We ran HSE06 on CdNaAs [P6̄m2, no. 187] and found that its density of electronic states g(E) within roughly 0.2 eV on either side of the Fermi level is 0.038 states/eV per atom.

We ran LAK on Sc3Ni2Al [P4/mmm] and found that its density of electronic states g(E) within roughly 0.2 eV on either side of the Fermi level is 0.604 states/eV per atom.

When InCu₂AgCo₂ [P6̄m2, no. 187] is calculated with AM05, the density of electronic states g(E) within roughly 0.2 eV on either side of the Fermi level is 1.306 states/eV per atom, the DOS spin polarization near EF is -67.41 % and the largest on-site spin moment is 1.610 Bohr magnetons.

When InCoIrSc [F4̄3m, no. 216] is calculated with PBEsol, the density of electronic states g(E) within roughly 0.2 eV on either side of the Fermi level is 0.391 states/eV per atom, the average vF is 3.004 10⁵ m/s, the G_VRH is 74.75 GPa, the Young's modulus E in the Hill approximation is 195.8 GPa, the elastic stiffness coefficient c11 is 237.9 GPa and the elastic stiffness coefficient c12 is 138.2 GPa.